1. ordered LaAs₀.₈P₀.₂ (space group Immm): r2SCAN+rVV10 energy above hull 2 meV/atom, cohesive energy 5.52 eV/atom, states at Fermi level 0.02 per eV per atom, unenhanced Sommerfeld coefficient 0.10 mJ/(mol K²), density 5.85 g/cm³
2. Pt₃Au₃NiSn (space group Amm2), fixed Pd₃Pt₃NiSn cell: PBEsol+DMFT electronic heat capacity coefficient γ 21.760 mJ/(mol K²)
3. TiZnBi (space group I4/mmm), +5.4% shear strain between [110] and [001]: PBEsol+DMFT electronic heat capacity coefficient γ 7.575 mJ/(mol K²)
4. CrWCN (space group P3m1), (112̄0)-oriented surface, 4.2-Å-thick slab: PBEsol+DMFT electronic heat capacity coefficient γ 14.628 mJ/(mol K²)
5. Mn₅Se₈ (space group F4̄3m): r2SCAN energy above hull 23 meV/atom, cohesive energy 3.53 eV/atom, states at Fermi level 0.39 per eV per atom, unenhanced Sommerfeld coefficient 12.0 mJ/(mol K²), density 5.18 g/cm³
6. MnFe₂Hf₃Sb₆ (space group P3̄1m): PBEsol+DMFT electronic heat capacity coefficient γ 21.94 mJ/(mol K²)
7. Y₂AuZn₄Ga₃ (space group P4̄m2): r2SCAN energy above hull 35 meV/atom, cohesive energy 3.13 eV/atom, states at Fermi level 0.31 per eV per atom, unenhanced Sommerfeld coefficient 7.2 mJ/(mol K²), density 7.71 g/cm³, formation energy with spin-orbit coupling -0.524 eV/atom
8. Ni2CoPb (space group F-43m): PBEsol+DMFT electronic heat capacity coefficient γ 11.016 mJ/(mol K²)
9. FeTi₂Te₄ (space group C2/m), fixed FeCr₂Te₄ cell: PBEsol+DMFT electronic heat capacity coefficient γ 27.076 mJ/(mol K²)
10. Sc₂Ru₄GaZn (space group P4/mmm): PBEsol+DMFT electronic heat capacity coefficient γ 27.744 mJ/(mol K²)
11. HfRh₂Zn (space group Fm3̄m), fixed HfAu₂Zn cell: PBEsol+DMFT electronic heat capacity coefficient γ 3.484 mJ/(mol K²)
12. Sb₃TeSe₃ (space group I4̄3m): r2SCAN+rVV10, harmonic top of the phonon spectrum by r2SCAN 171 cm⁻¹, vibrational entropy at 298 K by r2SCAN 333.2 J/(mol K), most imaginary phonon (negative, or 0 if there is none) by r2SCAN 0 cm⁻¹, root-mean-square displacement of Te along one axis at 0 K by r2SCAN 0.0446 Å, mean frequency of Te's vibrations by r2SCAN 93 cm⁻¹, mean force constant of Te by r2SCAN 78 N/m
13. BaZnBe₂(BO₃)₂F₂ (space group P3̄): r2SCAN vibrational entropy (50 K) 13 J/(mol K), vibrational entropy (100 K) 52 J/(mol K), vibrational entropy (200 K) 139 J/(mol K), vibrational entropy (298 K) 216 J/(mol K), vibrational entropy (600 K) 399 J/(mol K), vibrational entropy (1000 K) 559 J/(mol K)
14. ScFeC2 (space group Amm2), +1.6% biaxial strain in the (001) plane: PBEsol+DMFT electronic heat capacity coefficient γ 14.104 mJ/(mol K²)
15. LaPd₅Si₂ (space group Immm): r2SCAN energy above hull 26 meV/atom, cohesive energy 5.04 eV/atom, states at Fermi level 0.37 per eV per atom, unenhanced Sommerfeld coefficient 6.96 mJ/(mol K²), density 8.88 g/cm³
16. K₄GeSe₄ (space group Pnma): a learned potential, harmonic, at constant volume, without any electrons' part, on a structure that the potential relaxed and DFT didn't harmonic heat capacity at 298 K by a learned potential 216.0 J/(mol K)